DFT results

When Ba1 Cl1 N3 (space group P2_1/m, #11) (gap: HSE06, wavelength: 589, thickness: 500) is calculated with r²SCAN+rVV10 with independent particles and HSE06's gap, at 589 nm, the refractive index at 589 nm, if that lies below the direct gap is 1.91 and the birefringence at 589 nm, if that lies below the direct gap is 0.598.

When V2Pt (space group P-62m) is calculated with DFT-PBE, the density is 11.43 g/cm³, the energy above competing phases is 280 meV/atom, the cohesive energy is 5.63 eV/atom and the states at Fermi level is 1.85 per eV per atom.

We ran DFT-PBEsol on L12 AlCu3 and found that its volume is 12.0 Å³ per atom.

When the Cs1 P2 Pt2(001) surface (space group C2/m, #12) is calculated with DFT-r2SCAN, the surface energy is 0.33 J/m².